{"formula": "AgZn2AlTe4", "sg": "I-42m, No. 121", "case": "p-type carriers", "xc": "HSE06 + SOC", "thermopower S with 1e+18 carriers/cm³ at room temperature [μV/K]": 447, "thermopower S with 1e+19 carriers/cm³ at room temperature [μV/K]": 261, "thermopower S with 1e+20 carriers/cm³ at room temperature [μV/K]": 108, "thermopower S with 1e+21 carriers/cm³ at room temperature [μV/K]": 33}
{"formula": "Rb3PuV2O8", "sg": "P-3m1, No. 164", "xc": "r2SCAN+U", "nearest-neighbour V–O distance [Å]": 1.65, "nearest-neighbour Pu–O distance [Å]": 2.34, "nearest-neighbour Rb–O distance [Å]": 2.71}